First-principles data

Within PET-OMAD-S (machine-learned potential), ordered ZnSn2Se2.5Te0.5 in P3m1, No. 156 is found to have a volume of the conventional unit cell (12 atoms) of 291.9 Å³.
CaScMg7Sn in P4/nmm, No. 129 was studied in r²SCAN, where its unit cell volume (Z = 2) equals 490.6 Å³.